Computed values

With DFT-HSE06, we obtain for KCa3(CO3)4 [R32, #155] a theoretical energy gap for one spin direction of 7.00 eV.
With DFT-HSE06, we obtain for Na2YF6 [P-62m, #189] a theoretical energy gap for one spin direction of 10.37 eV.
Calculations on Rb2Cu3AcF12 [R-3m, #166] with DFT-HSE06 yield a theoretical energy gap for one spin direction of 7.48 eV.
Calculations on CsCu2NiCl8 [P-3, #147] with DFT-HSE06 yield a theoretical energy gap for one spin direction of 4.03 eV.
With DFT-HSE06, we obtain for InTi2F8 [Immm, #71] a theoretical energy gap for one spin direction of 3.85 eV.
Calculations on NbFeNiAl [F-43m, #216] with DFT-HSE06 yield a theoretical energy gap for one spin direction of 0.99 eV.
With DFT-HSE06, we obtain for Mn3VS8 [P6_3mc, #186] a theoretical energy gap for one spin direction of 1.61 eV.
Calculations on CaTi4S8 [R-3m, #166] with DFT-HSE06 yield a theoretical energy gap for one spin direction of 1.04 eV.
With DFT-HSE06, we obtain for YAm5N6 [C2/m, #12] a theoretical energy gap for one spin direction of 1.96 eV.
With DFT-HSE06, we obtain for Rb2CuNi3F12 [R-3m] a theoretical energy gap for one spin direction of 5.78 eV.
Calculations on cubic SrRuO3 [Pm-3m] with DFT-HSE06 yield a theoretical energy gap for one spin direction of 1.41 eV.
With DFT-HSE06, we obtain for Ag2CuF5 [Pbam, #55] a theoretical energy gap for one spin direction of 4.22 eV.
With DFT-HSE06, we obtain for FeIrO4 [P2/c] a theoretical energy gap for one spin direction of 1.99 eV.
Calculations on CuMnIn4S8 [R3m, #160] with DFT-HSE06 yield a theoretical energy gap for one spin direction of 1.75 eV.
With DFT-HSE06, we obtain for Li5PtO5 [C2/m] a theoretical energy gap for one spin direction of 1.46 eV.
With DFT-HSE06, we obtain for Cu5Cl7 [P-1] a theoretical energy gap for one spin direction of 3.73 eV.